crystal, symmetry, functional, result
V2AlO, P63/mmc, DFT (PBEsol), cell volume V (Z = 2) 89.22 Å³; volume per atom 11.15 Å³
TiPdAgGa, F-43m, DFT (PBEsol), cell volume V 243.5 Å³; number of atoms in the cell 16; volume per atom 15.22 Å³
Ag2CS3, Cmc21, SevenNet-0 (machine-learned potential), cell volume V 496.4 Å³; number of formula units Z 4; volume per atom 20.69 Å³
ZnGa2S4, P-42m, DFT (PBEsol), cell volume V 143.1 Å³; number of formula units Z 1
delta-TiH2, Fm-3m, optB88-vdW, cell volume V (Z = 4) 86.81 Å³; volume per atom 7.234 Å³
fcc Ti, -, DFT (PBE), cell volume V 69.55 Å³; number of atoms in the cell 4
NaB3O5, P21/c, r2SCAN+D3, cell volume V (108 atoms) 1175 Å³
Cu2MnO5, P-1, r2SCAN+U, cell volume V 197.3 Å³; number of atoms in the cell 16; volume per atom 12.33 Å³
Zr4NbN5, R-3m, MACE-MPA-0 (machine-learned potential), cell volume V (hexagonal axes) 359.3 Å³; number of atoms in the cell 30
BiCuS2, R-3m, DFT (r2SCAN), cell volume V (hexagonal axes) 238.3 Å³; number of formula units Z 3; volume per atom 19.86 Å³
BaPd2Te4, P21/m, r2SCAN+rVV10, cell volume V 431.9 Å³; number of atoms in the cell 14
CaIn2PbBr6, R3, DFT (PBEsol), "cell volume V (hexagonal axes, 30 atoms) 1065 Å³; volume per atom 35.52 Å³"
TaSiC2, P3m1, MACE-MPA-0 (machine-learned potential), cell volume V 147.0 Å³; number of atoms in the cell 12
Zr2TiO6, P-3m1, DFT (PBE), cell volume V 95.29 Å³; number of formula units Z 1
CsKGa2O(BO3)2, C2221, DFT (r2SCAN), cell volume V (52 atoms) 927.2 Å³
BaInZnGa2, F222, hybrid DFT (HSE06), cell volume V 480.3 Å³; number of atoms in the cell 20; volume per atom 24.02 Å³
KTlHgS2, P2/c, r2SCAN+rVV10, cell volume V 304.8 Å³; number of atoms in the cell 10; volume per atom 30.48 Å³
4H-SnS2, P63mc, HSE06+D3(BJ), cell volume V 130.3 Å³; number of atoms in the cell 6; volume per atom 21.71 Å³
MgZnO2, P3m1, SevenNet-0 (machine-learned potential), cell volume V 49.24 Å³; number of formula units Z 1
CaLa3Ru, Cm, DFT (r2SCAN), cell volume V (Z = 4) 728.0 Å³
La2BiScO6, P4/mmm, PET-OMat-S (machine-learned potential), cell volume V 155.6 Å³; number of formula units Z 1
CoNb2O6, Pbcn, r2SCAN+D4, cell volume V (36 atoms) 403.6 Å³; volume per atom 11.21 Å³
Hf2ZrSnS8, C2/m, r2SCAN+D3(BJ), cell volume V 1088 Å³; number of atoms in the cell 48; volume per atom 22.67 Å³
ZrTi2C3, P-3m1, DFT (r2SCAN), cell volume V 66.75 Å³; number of atoms in the cell 6